Calculations on AmNa<sub>8</sub>Si<sub>6</sub>O<sub>18</sub> (space group R-3m) with r²SCAN yield an abs(m<sub>spin</sub>) on Am (SOC) of 4.42 Bohr magnetons and a total spin mag. moment incl. SO coupling of 4.86 μB per formula unit.